Simulation summary

At the PBEsol+DMFT level, LuCrO$_{4}$ (No. 15) shows a maximum dynamically screened moment of a d shell in the paramagnetic state of 0.955 Bohr magnetons, a max. d-shell μ$_{inst}$ of 1.805 Bohr magnetons and a quasiparticle mass renormalisation of 2.529.
At the PBEsol level, silver-site platinum (site 3 of 4) in Pd$_{3}$Ag$_{7}$ (No. 2) (site fraction 1/21) shows a ΔE$_{sub}$ of 0.09 eV.
According to r²SCAN, LaPdGa$_{3}$Ge (No. 107) (remark: metallic, and in good metals electrons carry most of the heat) has a Pugh's ratio B/G of 2.25, a longitudinal wave speed c$_{L}$ of 4.18 km/s, a transverse elastic wave velocity v$_{t}$ of 2.21 km/s, an average elastic wave velocity v$_{m}$ of 2.47 km/s, a Debye temperature of 270 K and a κ$_{min}$ of 0.65 W m-1 K-1.
According to r²SCAN, LaHfPt (No. 129) has a mean imaginary part of the interband dielectric function from 800 to 2500 nm of 17.
According to r2SCAN+U+rVV10, Cu2NpCl6 (P21/c) has a copper 3d occupation number per atom of 9.8, a centre of gravity of the occupied Cu 3d states with respect to the top of the valence band of -1.35 eV, a neptunium 6d occupation number per atom of 2.1, a neptunium 5f occupation number per atom of 3.9, a centre of gravity of the occupied Np 5f states with respect to the top of the valence band of -0.90 eV and a chlorine 3p occupation number per atom of 5.4.
According to r2SCAN+rVV10 with dielectric-dependent hybrid r2SCAN band edges, F-43m AlSb(110) on F-43m ZnTe(110) (remark: this method missed its lab check) has a CBO (film relative to the substrate) of -0.06 eV.
At the r2SCAN+U+rVV10 level, CsTlCoBr$_{4}$ (No. 11) shows an energy above the ground-state hull of 5 meV atom⁻¹, a ρ of 5.01 g/cm3 and a formation energy with SOC of -1.152 eV atom⁻¹.
According to PBEsol, ScZrP$_{2}$ (No. 123) has a ΔH$_{f}$ of -1.53 eV atom⁻¹.
According to r²SCAN, Zr$_{2}$V$_{2}$FeCo (No. 38) has a density of states at the Fermi energy of 0.87 per eV per atom.
According to PBEsol, La$_{2}$CrMoO$_{8}$ (No. 5) has a net magnetic moment μ of 0.17 Bohr magnetons per atom.
According to HSE06, CaInAsSe (No. 160) has a calculated E$_{gap}$ of 1.00 eV.
According to revTPSS, YHfPt2 (P4/mmm) (remark: doubtful) has a density of states N(E) averaged over approximately E$_{F}$ ± 0.2 eV of 0.752 states/eV per atom.
At the r2SCAN shifted to the HSE06 gap level, K$_{3}$Ba$_{2}$RuO$_{6}$ (No. 12) shows a n(0) of 2.00, a clamped-ion dielectric permittivity ε(∞) of 3.99, a real part of the complex refractive index at 589 nm of 2.09, a Δn (long-wavelength limit) of 0.079, a birefringence Δn at 589 nm of 0.102 and an Abbe coefficient of 12.
According to r²SCAN, Sc$_{2}$Pd$_{3}$Zn (No. 164) has an ε$_{2}$ at 0.5 eV excluding the intraband (Drude) term of 112, an ε$_{2}$ at 0.75 eV excluding the intraband (Drude) term of 37, an ε$_{2}$ at 1 eV excluding the intraband (Drude) term of 19, an ε$_{2}$ at 1.25 eV excluding the intraband (Drude) term of 14, an ε$_{2}$ at 1.5 eV excluding the intraband (Drude) term of 8.3 and an ε$_{2}$ at 2 eV excluding the intraband (Drude) term of 5.4.
According to r²SCAN, TiRuPtGa (No. 119) has a magnitude of the Ru quadrupole coupling constant of 52.6 MHz, a highest Ru NQR frequency of 15.8 MHz, a zz component of the Ga electric-field-gradient tensor in its principal axis system of 0.45 ×10²¹ V/m², a η of the EFG at Ga of 0.00, a magnitude of the Ga quadrupole coupling constant of 1.87 MHz and a highest Ga NQR frequency of 0.936 MHz.
According to r2SCAN + SOC, n-type conduction in AuInSnS$_{3}$ (No. 63) (remark: The undoped crystal's own electrons and holes change the coefficient by 10 μV/K or more up to 10¹⁸ per cm³ at 900 K, and the second set's often at heavier doping and lower temperature too. Those values hang on the gap, and on giving electrons and holes the same relaxation time. r2SCAN usually makes a gap too narrow. HSE06 gives these bands a gap of 1.26 eV) has a S at carrier concentration 1e+18 cm⁻³ and T = 600 K of -625 uV/K, a S at carrier concentration 1e+19 cm⁻³ and T = 600 K of -428 uV/K, a S at carrier concentration 1e+20 cm⁻³ and T = 600 K of -235 uV/K and a S at carrier concentration 1e+21 cm⁻³ and T = 600 K of -82 uV/K.
According to HSEsol, ZrRh$_{8}$Sb$_{2}$(001) surface (No. 71) (d$_{slab}$ = 18.2 Å) has a vacuum work function of 5.00 eV.
At the r²SCAN level, CaMg$_{2}$P$_{2}$ (No. 62) shows a net magnetic moment μ of 0.00 Bohr magnetons per atom.
At the r2SCAN+rVV10 level, Cs4Ga2S5 (P-1) shows an electron DOS mass m$_{de}$ of 1.8 m_0, an effective conduction band density of states (300 K) of 6.1e+19 cm⁻³, a spacing of the two lowest CBs of 0.04 eV, a hole effective mass of 12 m_0, a valence-band density-of-states effective mass of 8.5 m_0 and a N$_{v}$ at 300 K of 6.2e+20 cm⁻³.
At the HSE12s+SOC level, CaLaCd2 (Fm-3m) (on the lattice of CaLaRh2) shows a density of states N(E) averaged over approximately E$_{F}$ ± 0.2 eV of 0.508 states/eV per atom and an average Fermi velocity of 6.048 10⁵ m/s.
At the LDA level, CdSb$_{2}$ (No. 205) (remark: without LO-TO splitting) shows a highest-frequency Γ mode without LO–TO splitting of 160 cm-1.
According to HSE06, oxygen-site nitrogen in barium tellurite (No. 11) (2e site (0.85, 0.25, 0.89)) (remark: further charges may be stable) has a (3+/+) defect level above the top of the valence band of 1.28 eV, a (3+/+) defect level below the bottom of the conduction band of 2.61 eV, a (+/−) defect level above the top of the valence band of 1.86 eV and a (+/−) defect level below the bottom of the conduction band of 2.04 eV.
As measured, MoB (I41/amd) has a band gap of 0 eV (α, metallic, no gap). At the r2SCAN+rVV10 level, molybdenum monoboride (No. 141) shows a calculated E$_{gap}$ of 0.00 eV.
According to r²SCAN, YCuF$_{6}$ (No. 148) has an elastic constant C$_{11}$ of 45.4 GPa, an elastic constant C$_{12}$ of -11.5 GPa, an elastic constant C$_{13}$ of 21.3 GPa, an elastic constant C$_{33}$ of 78.0 GPa, an elastic constant C$_{44}$ of 45.5 GPa and an elastic constant C$_{14}$ of -20.5 GPa.